Computed values

Task: estimate the r²SCAN result for SrPd₆Bi₄ (No. 187).
Answer: unscreened Drude plasma energy 4.09 eV, lowest bare plasma energy over all polarisations 3.75 eV, energy of the lowest plasmon mode 11.97 eV, plasmonic quality factor −ε1/ε2 at 633 nm 0.50, percentage of solar radiation absorbed by an opaque slab 38 % and daylight transmittance of a 10 nm film 36 %

Q: What does r²SCAN give for CaYGa (No. 63)?
A: The unscreened Drude plasma energy is 2.74 eV, the lowest bare plasma energy over all polarisations is 2.05 eV, the energy of the lowest plasmon mode is 12.01 eV, the plasmonic quality factor −ε1/ε2 at 633 nm is 0.02, the percentage of solar radiation absorbed by an opaque slab is 47 % and the daylight transmittance of a 10 nm film is 37 %.

Q: What does r²SCAN give for SrAu₃Ga₅ (No. 63)?
A: The unscreened Drude plasma energy is 4.18 eV, the lowest bare plasma energy over all polarisations is 3.70 eV, the energy of the lowest plasmon mode is 12.95 eV, the plasmonic quality factor −ε1/ε2 at 633 nm is 0.42, the percentage of solar radiation absorbed by an opaque slab is 32 % and the daylight transmittance of a 10 nm film is 17 %.

Q: What does r²SCAN give for Ca₃Ga₅ (No. 63)?
A: The unscreened Drude plasma energy is 2.92 eV, the lowest bare plasma energy over all polarisations is 2.06 eV, the energy of the lowest plasmon mode is 12.97 eV, the percentage of solar radiation absorbed by an opaque slab is 44 %, the daylight transmittance of a 10 nm film is 18 % and the width of the energy range where the principal components of Re ε differ in sign is 0.00 eV.

Q: What does r²SCAN give for BaGa₃Al₄ (No. 123)?
A: The unscreened Drude plasma energy is 4.48 eV, the lowest bare plasma energy over all polarisations is 2.23 eV, the energy of the lowest plasmon mode is 12.81 eV, the plasmonic quality factor −ε1/ε2 at 633 nm is 0.10, the percentage of solar radiation absorbed by an opaque slab is 35 % and the daylight transmittance of a 10 nm film is 16 %.

Task: estimate the r²SCAN result for Cu₁₃Al₃ (No. 38).
Answer: unscreened Drude plasma energy 7.14 eV, lowest bare plasma energy over all polarisations 6.87 eV, plasmonic quality factor −ε1/ε2 at 633 nm 2.8, percentage of solar radiation absorbed by an opaque slab 20 %, daylight transmittance of a 10 nm film 46 % and mean imaginary part of the interband dielectric function from 800 to 2500 nm 24

Q: What does r2SCAN+rVV10 give for SrZn₃Sb₃ (No. 176)?
A: The unscreened Drude plasma energy is 2.32 eV, the lowest bare plasma energy over all polarisations is 2.06 eV, the energy of the lowest plasmon mode is 12.38 eV, the percentage of solar radiation absorbed by an opaque slab is 64 %, the daylight transmittance of a 10 nm film is 51 % and the width of the energy range where the principal components of Re ε differ in sign is 0.00 eV.

Task: estimate the r²SCAN result for B2 EuCd.
Answer: unscreened Drude plasma energy 3.84 eV, energy of the lowest plasmon mode 6.40 eV, plasmonic quality factor −ε1/ε2 at 633 nm 0.19, percentage of solar radiation absorbed by an opaque slab 42 %, daylight transmittance of a 10 nm film 39 % and mean imaginary part of the interband dielectric function from 800 to 2500 nm 33

Q: What does r²SCAN give for TiRh4 (I4/m)?
A: The unscreened Drude plasma energy is 3.91 eV, the energy of the lowest plasmon mode is 9.55 eV, the plasmonic quality factor −ε1/ε2 at 633 nm is 0.42, the percentage of solar radiation absorbed by an opaque slab is 27 %, the daylight transmittance of a 10 nm film is 8 % and the width of the energy range where the principal components of Re ε differ in sign is 0.00 eV.

Task: estimate the r²SCAN result for Hf₃Zr₂Al (No. 65).
Answer: unscreened Drude plasma energy 3.25 eV, lowest bare plasma energy over all polarisations 2.95 eV, energy of the lowest plasmon mode 16.93 eV, plasmonic quality factor −ε1/ε2 at 633 nm 0.23, percentage of solar radiation absorbed by an opaque slab 38 % and daylight transmittance of a 10 nm film 23 %

Task: estimate the r²SCAN result for SrNi₁₀P₆ (No. 62).
Answer: unscreened Drude plasma energy 1.62 eV, lowest bare plasma energy over all polarisations 1.32 eV, energy of the lowest plasmon mode 18.93 eV, plasmonic quality factor −ε1/ε2 at 633 nm 0.25, percentage of solar radiation absorbed by an opaque slab 42 % and daylight transmittance of a 10 nm film 29 %

Q: What does r²SCAN give for Zr₂AgGa₂ (No. 12)?
A: The unscreened Drude plasma energy is 2.97 eV, the lowest bare plasma energy over all polarisations is 2.70 eV, the energy of the lowest plasmon mode is 14.65 eV, the percentage of solar radiation absorbed by an opaque slab is 46 %, the daylight transmittance of a 10 nm film is 31 % and the width of the energy range where the principal components of Re ε differ in sign is 0.00 eV.

Task: estimate the r²SCAN result for Pt₃ZnB (No. 12).
Answer: unscreened Drude plasma energy 5.75 eV, lowest bare plasma energy over all polarisations 4.69 eV, energy of the lowest plasmon mode 21.73 eV, plasmonic quality factor −ε1/ε2 at 633 nm 0.18, percentage of solar radiation absorbed by an opaque slab 37 % and daylight transmittance of a 10 nm film 25 %

Q: What does r²SCAN give for CrB-type LuGa?
A: The unscreened Drude plasma energy is 3.76 eV, the lowest bare plasma energy over all polarisations is 3.14 eV, the energy of the lowest plasmon mode is 14.19 eV, the percentage of solar radiation absorbed by an opaque slab is 48 %, the daylight transmittance of a 10 nm film is 31 % and the width of the energy range where the principal components of Re ε differ in sign is 0.00 eV.

Task: estimate the r²SCAN result for Y3Ag4Ge2Si2 (Immm).
Answer: unscreened Drude plasma energy 2.97 eV, lowest bare plasma energy over all polarisations 2.06 eV, energy of the lowest plasmon mode 14.46 eV, percentage of solar radiation absorbed by an opaque slab 52 %, daylight transmittance of a 10 nm film 25 % and width of the energy range where the principal components of Re ε differ in sign 0.00 eV

Task: estimate the r²SCAN result for FeRh6Ir (Fm-3m).
Answer: unscreened Drude plasma energy 6.46 eV, lowest bare plasma energy over all polarisations 6.14 eV, energy of the lowest plasmon mode 8.94 eV, plasmonic quality factor −ε1/ε2 at 633 nm 0.94, percentage of solar radiation absorbed by an opaque slab 19 % and daylight transmittance of a 10 nm film 10 %